First-principles data

Li$_2$CdGe in F$\bar{4}$3m, #216
functional: DFT (r2SCAN)
volume: 16.7 Å3/atom

La2Fe3O6(BO3)2 in R-3
functional: DFT (r2SCAN)
volume: 11.6 Å3/atom